Simulation summary

We ran r²SCAN on SrCuP₂O₇ (P2₁/c) and found that its unit-cell volume is 546.9 Å³ and its number of formula units Z is 4.
When Hf₂BTe (R-3m) is calculated with GGA-PBEsol, the unit-cell volume (hexagonal axes) is 220.4 Å³ and the number of formula units Z is 3.
When Nb2GeC MAX phase (P63/mmc) is calculated with optB88-vdW, the unit-cell volume is 117.6 Å³, the number of atoms in the cell is 8 and the volume per atom is 14.70 Å³.
When ordered Sc₀.₅In₀.₅N (Pmmn) is calculated with PET-MAD-S 1.6 (machine-learned potential), the unit-cell volume is 95.43 Å³ and the number of atoms in the cell is 8.
When GeC (P3m1) is calculated with HSE, the unit-cell volume is 331.8 Å³ and the number of formula units Z is 14.
We ran r²SCAN on ZrAl₂ intermetallic (P6/mmm) and found that its unit-cell volume is 53.85 Å³ and its number of atoms in the cell is 3.
We ran r²SCAN+rVV10 on CoSn₃Se₈ (cobalt tin selenide) (P-3m1) and found that its unit-cell volume is 280.1 Å³, its number of formula units Z is 1 and its volume per atom is 23.34 Å³.
We ran GGA-PBEsol on Cu3Au-type TiPt₃ and found that its unit-cell volume is 59.11 Å³ and its number of atoms in the cell is 4.
We ran PBE+D3(BJ) on HgFI (P-4m2) and found that its unit-cell volume (6 atoms) is 160.4 Å³ and its volume per atom is 26.73 Å³.
When Hf₂TiN₂ (hafnium titanium nitride) (C2/m) is calculated with GGA-PBEsol, the unit-cell volume is 256.3 Å³ and the number of atoms in the cell is 20.
When CoGeO₃ (Fdd2) is calculated with r²SCAN+U, the unit-cell volume (80 atoms) is 843.2 Å³ and the volume per atom is 10.54 Å³.
We ran PET-OMat-S (machine-learned potential) on L12 AuPd₃ and found that its unit-cell volume (Z = 1) is 63.70 Å³.
We ran r²SCAN on Na₂Sr₃CeO₆ (sodium strontium cerium oxide) (C2/m) and found that its unit-cell volume is 375.4 Å³, its number of formula units Z is 2 and its volume per atom is 15.64 Å³.
We ran PET-MAD-S 1.6+D3(BJ) (machine-learned potential) on InAlSSe (Pm) and found that its unit-cell volume is 203.9 Å³ and its number of formula units Z is 2.
We ran r²SCAN+D3(BJ)-ATM on Nb₂RhSi₂ (niobium rhodium silicide) (P4/mbm) and found that its unit-cell volume (10 atoms) is 147.8 Å³.
We ran r²SCAN+rVV10 on CaIn₂Te₄ (calcium indium telluride) (Cccm) and found that its unit-cell volume is 949.5 Å³ and its number of atoms in the cell is 28.
When ZrTiPbS₂ (zirconium titanium lead sulfide) (Cmcm) is calculated with SevenNet-l3i5 (machine-learned potential), the unit-cell volume is 391.9 Å³ and the number of atoms in the cell is 20.
We ran GGA-PBEsol on Zr2Te (P63/mmc) and found that its unit-cell volume (6 atoms) is 141.3 Å³.
We ran HSE on chalcopyrite CuInS₂ (I-42d) and found that its unit-cell volume (Z = 4) is 345.0 Å³ and its volume per atom is 21.56 Å³.
We ran r²SCAN on Fe₂CoSn intermetallic (F-43m) and found that its unit-cell volume is 213.0 Å³, its number of atoms in the cell is 16 and its volume per atom is 13.31 Å³.
When La₂S₃ (lanthanum sulfide) (P-3m1) is calculated with PET-OMat-S (machine-learned potential), the unit-cell volume (Z = 1) is 134.4 Å³.
We ran SevenNet-0 (machine-learned potential) on Ca2CuAu (Cmmm) and found that its unit-cell volume (Z = 2) is 186.1 Å³.
We ran r²SCAN on RbCuO₂ (rubidium copper oxide) (Cmcm) and found that its unit-cell volume (Z = 4) is 310.7 Å³.
We ran GGA-PBEsol on FeCoPtNi intermetallic (Pmmm) and found that its unit-cell volume is 47.97 Å³, its number of formula units Z is 1 and its volume per atom is 11.99 Å³.